{"formula": "monoclinic RuAsTe", "sg": "P2₁/c", "xc": "r²SCAN", "enthalpy of formation [eV/atom]": -0.3}